Simulation summary

compound & symmetry & system & method & remark & result \\
\hline
Pt3Si & C2/m, monoclinic & holes & r²SCAN + SOC & The undoped crystal's own electrons and holes change the coefficient by 10 μV/K or more up to 10²¹ per cm³ at 300 K, up to 10²¹ at 600 K and up to 10²¹ at 900 K, and the second set's often at heavier doping and lower temperature too. Those values hang on the overlap, and on giving electrons and holes the same relaxation time & (PF/τ)_max (300 K) 8.1 ×10¹⁰ W/(m K² s); (PF/τ)_max (600 K) 18 ×10¹⁰ W/(m K² s); (PF/τ)_max (900 K) 16 ×10¹⁰ W/(m K² s) \\
CaHf(PO4)2 & C2/m, monoclinic & holes & HSE06 + SOC & - & (PF/τ)_max (300 K) 17 ×10¹⁰ W/(m K² s); (PF/τ)_max (600 K) 23 ×10¹⁰ W/(m K² s); (PF/τ)_max (900 K) 26 ×10¹⁰ W/(m K² s) \\
CaGeN2 & I-42d & electrons & HSE06 + SOC & - & (PF/τ)_max (300 K) 2.3 ×10¹⁰ W/(m K² s); (PF/τ)_max (600 K) 6.3 ×10¹⁰ W/(m K² s); (PF/τ)_max (900 K) 11 ×10¹⁰ W/(m K² s) \\
BaTe2O6 & Cmcm, orthorhombic & n-type conduction & r²SCAN + SOC & - & (PF/τ)_max (300 K) 5.0 ×10¹⁰ W/(m K² s); (PF/τ)_max (600 K) 14 ×10¹⁰ W/(m K² s); (PF/τ)_max (900 K) 23 ×10¹⁰ W/(m K² s) \\
strontium gallium tantalate & I4/m, tetragonal & holes & r²SCAN + SOC & - & (PF/τ)_max (300 K) 30 ×10¹⁰ W/(m K² s); (PF/τ)_max (600 K) 59 ×10¹⁰ W/(m K² s); (PF/τ)_max (900 K) 74 ×10¹⁰ W/(m K² s) \\
zinc orthosilicate & I-42m, tetragonal & n-type conduction & r²SCAN + SOC & - & (PF/τ)_max (300 K) 2.5 ×10¹⁰ W/(m K² s); (PF/τ)_max (600 K) 7.0 ×10¹⁰ W/(m K² s); (PF/τ)_max (900 K) 13 ×10¹⁰ W/(m K² s) \\
tungsten(IV) selenide & P-6m2, hexagonal & holes & r²SCAN + SOC & The undoped crystal's own electrons and holes change the coefficient by 10 μV/K or more up to 10¹⁸ per cm³ at 900 K, and the second set's often at heavier doping and lower temperature too. Those values hang on the gap, and on giving electrons and holes the same relaxation time. r2SCAN usually makes a gap too narrow. HSE06 gives these bands a gap of 1.42 eV & (PF/τ)_max (300 K) 9.6 ×10¹⁰ W/(m K² s); (PF/τ)_max (600 K) 24 ×10¹⁰ W/(m K² s); (PF/τ)_max (900 K) 38 ×10¹⁰ W/(m K² s) \\
Sr2LaTa3O11 & Immm & holes & r²SCAN + SOC & - & (PF/τ)_max (300 K) 9.4 ×10¹⁰ W/(m K² s); (PF/τ)_max (600 K) 18 ×10¹⁰ W/(m K² s); (PF/τ)_max (900 K) 27 ×10¹⁰ W/(m K² s) \\
Sr2ZnO3 & Pnma, orthorhombic & n-type conduction & r²SCAN + SOC & - & (PF/τ)_max (300 K) 2.4 ×10¹⁰ W/(m K² s); (PF/τ)_max (600 K) 6.8 ×10¹⁰ W/(m K² s); (PF/τ)_max (900 K) 12 ×10¹⁰ W/(m K² s) \\
SrMg2O3 & Immm, orthorhombic & holes & HSE06 + SOC & - & (PF/τ)_max (300 K) 6.4 ×10¹⁰ W/(m K² s); (PF/τ)_max (600 K) 26 ×10¹⁰ W/(m K² s); (PF/τ)_max (900 K) 45 ×10¹⁰ W/(m K² s) \\
SrYCuTe2S & Cmcm, orthorhombic & holes & HSE06 + SOC & - & (PF/τ)_max (300 K) 7.6 ×10¹⁰ W/(m K² s); (PF/τ)_max (600 K) 18 ×10¹⁰ W/(m K² s); (PF/τ)_max (900 K) 28 ×10¹⁰ W/(m K² s) \\
Li2VO2(PO4) & Pna2_1, orthorhombic & holes & HSE06 + SOC & The holes are so heavy that they may hop rather than move in bands, which the calculation assumes & (PF/τ)_max (300 K) 8.9 ×10¹⁰ W/(m K² s); (PF/τ)_max (600 K) 9.3 ×10¹⁰ W/(m K² s); (PF/τ)_max (900 K) 9.7 ×10¹⁰ W/(m K² s) \\
La2Te4O11 & C2/c & electrons & HSE06 + SOC & - & (PF/τ)_max (300 K) 8.2 ×10¹⁰ W/(m K² s); (PF/τ)_max (600 K) 11 ×10¹⁰ W/(m K² s); (PF/τ)_max (900 K) 13 ×10¹⁰ W/(m K² s) \\
Al2Mo3O12 & Pbcn & holes & r²SCAN + SOC & - & (PF/τ)_max (300 K) 6.2 ×10¹⁰ W/(m K² s) \\
Ba2LaSbO6 & C2/m, monoclinic & n-type conduction & HSE06 + SOC & - & (PF/τ)_max (300 K) 8.2 ×10¹⁰ W/(m K² s); (PF/τ)_max (600 K) 26 ×10¹⁰ W/(m K² s); (PF/τ)_max (900 K) 45 ×10¹⁰ W/(m K² s) \\
Cu2CdGeTe3S & Cm, monoclinic & holes & r²SCAN + SOC & The undoped crystal's own electrons and holes change the coefficient by 10 μV/K or more up to 10¹⁸ per cm³ at 300 K, up to 10¹⁹ at 600 K and up to 10²⁰ at 900 K, and the second set's often at heavier doping and lower temperature too. Those values, of which some even have their sign reversed, hang on the gap, and on giving electrons and holes the same relaxation time. r2SCAN usually makes a gap too narrow. HSE06 gives these bands a gap of 0.66 eV & (PF/τ)_max (300 K) 7.5 ×10¹⁰ W/(m K² s); (PF/τ)_max (600 K) 27 ×10¹⁰ W/(m K² s); (PF/τ)_max (900 K) 49 ×10¹⁰ W/(m K² s) \\